| crystal | space group | case | method | remark | result |
|---|---|---|---|---|---|
| ordered Mg0.75Zn0.25O | Pm-3m, No. 221 | temperature: 300, mass of: Zn, mass: 24.3 | Boltzmann equation in r2SCAN, with Zn's mass set to 24.3 | - | average lattice thermal conductivity at 300 K (BTE, r2SCAN) with the atomic mass of one element changed 39.69 W m⁻¹ K⁻¹; largest principal value of the r2SCAN BTE lattice thermal conductivity tensor at 300 K with the mass of one element artificially altered 39.69 W m⁻¹ K⁻¹; lattice thermal conductivity along the least conductive direction at 300 K (BTE, r2SCAN, one element's atomic mass modified) 39.69 W m⁻¹ K⁻¹; lattice thermal conductivity anisotropy κ_max/κ_min at 300 K with one element's mass changed (BTE, r2SCAN) 1.00; mean phonon thermal conductivity of the isotopically pure crystal at 300 K from the Boltzmann transport equation in r2SCAN, with the mass of one element altered 41.78 W m⁻¹ K⁻¹; mean fractional linewidth ⟨Γ/ω⟩ at T = 300 K from the phonon BTE (r2SCAN, one element assigned a different mass) 1.06 % |
| Sr2MnNpO6 | P21/c | - | HSE | - | maximum absolute local magnetic moment on Mn (atomic-sphere integration) 4.13 μB; maximum absolute local magnetic moment on Np (atomic-sphere integration) 1.28 μB |
| MgIn4Sn3 | Immm | - | r²SCAN | - | bare intraband plasma frequency ħω_p 7.63 eV; minimum unscreened plasma energy over polarizations 6.28 eV; lowest volume plasmon energy Ep 11.91 eV; quasi-static Q_LSPR (−ε1/ε2) at 633 nm 1.7; solar absorptance of an opaque sample 14 %; daylight transmittance of a 10 nm film 14 % |
| Sn6SSe3Te2 | P3m1, No. 156 | - | HSE | - | calculated minimum direct band gap 0.328 eV |
| BaAg2AlS4 | I222 | - | r²SCAN | - | EFG Vzz (Al) -0.24 ×10²¹ V/m²; asymmetry parameter η of the Al EFG tensor 0.87; magnitude of e²qQ/h at the Al site 0.866 MHz; frequency of the uppermost Al NQR line 0.234 MHz; EFG Vzz (S) -9.01 ×10²¹ V/m²; asymmetry parameter η of the S EFG tensor 0.92 |
| Ba2HoCu3O7 | Pmmm | - | r²SCAN | - | mean Bader charge on barium atoms 1.55 e; mean Bader charge on holmium atoms 2.21 e; mean Bader charge on copper atoms 1.12 e; mean Bader charge on oxygen atoms -1.24 e |
| InTlRb2Br4 | P2/m, No. 10 | - | HSE | - | calculated band-gap energy 3.43 eV |
| InCo2Nb2Sb | I-42d, No. 122 | - | r²SCAN | signs depend on the cell's orientation | r63 (electronic contribution) 0.68 pm/V; r41 (electronic contribution) 0.68 pm/V |